Simulation summary

PtO2 in R-3m
functional: HSE06
computed layer band gap: 3.47 eV

Mg2TeO5 in Cmcm
functional: diffusion Monte Carlo on cohesion (with LDA's fixed nodes)
cohesive energy by diffusion Monte Carlo: 4.39 eV per atom

Mg3Te2S in Cc
functional: MACE-MPA-0 (machine-learned potential)
volume: 30.3 Å³/atom

ordered CuIn0.5Al0.5Se2 in I-4, No. 82
functional: HSE06 + SOC
undoped conductivity over relaxation time (900 K): 0.00094 ×10¹⁸ per Ω m s

BaCuAl2 in R-3m, No. 166
functional: r²SCAN
mean Bader charge (Ba): 1.10 e
mean Bader charge (Cu): -1.92 e
mean Bader charge (Al): 0.41 e

Mg4RhPtSn2 in P-6m2, No. 187
functional: r²SCAN
unscreened plasma energy of free electrons: 4.65 eV
least unscreened plasma energy over polarisations: 1.33 eV
lowest plasmon: 13.77 eV
sunlight absorbed by an opaque piece: 46 %
daylight through a 10 nm film: 29 %
width of hyperbolic range: 0.65 eV

V4Mo2Ru3 in P-3m1, No. 164
functional: r²SCAN
plasma frequency: 4.74 eV
rms Fermi velocity: 3.30 ×10⁵ m/s
resistivity times mean free path: 8.11 ×10⁻¹⁶ Ω m²
lowest plasma frequency: 4.39 eV
highest plasma frequency: 5.37 eV
resistivity times mean free path along best axis: 7.52 ×10⁻¹⁶ Ω m²

alpha-gallium germanium telluride, Te monovacancy (VTe)
functional: r2SCAN+rVV10 with HSE06 band edges
unpaired electrons (charge 0): 0.00
unpaired electrons (charge -1): 1
unpaired electrons (charge -2): 0.00